First-principles data

- rhombohedral InRhSc4Zn2 (R-3m, rhombohedral): DFT-r2SCAN λ at the reflectance dip 480 nm, reflectance at the dip 41 %
- tetragonal PdSi3Sr (I4mm, tetragonal): DFT-r2SCAN λ at the reflectance dip 500 nm, reflectance at the dip 45 %